We ran r2SCAN on BaAgIn3 in I4mm and found that its wavelength of the dip in R(λ) is 530 nm and its R at the reflectance dip is 53 %.
When SrYIn in P4/nmm is calculated with r2SCAN, the wavelength of the dip in R(λ) is 610 nm and the R at the reflectance dip is 40 %.